Simulation summary

crystal & space group & system & method & remark & result \\
\hline
rock-salt PbSe & Fm$\bar{3}$m, cubic & F substitutional on Se & DD-RSH-CAM & further charges may be stable & transition level above valence band (+1/0) 0.53 eV; transition level below conduction band (+1/0) 0.00 eV \\
karrooite (MgTi2O5) & Cmcm & interstitial Mg & r2SCAN with HSE06 band edges & further charges may be stable & transition level above valence band (+2/+1) 3.99 eV; transition level below conduction band (+2/+1) 0.49 eV \\
SrHg$_2$O$_2$Cl$_2$ & P2$_1$/c, monoclinic & Sr vacancy defect & r2SCAN with HSE06 band edges & further charges may be stable & transition level above valence band (+2/0) 0.93 eV; transition level below conduction band (+2/0) 2.15 eV; transition level above valence band (-1/-2) 1.43 eV; transition level below conduction band (-1/-2) 1.65 eV \\
4H-SiC & P63mc & P on C's site next to a vacancy of Si & r2SCAN & P_C–v_Si can rearrange into a lower defect & transition level above valence band (-2/-3) 2.45 eV \\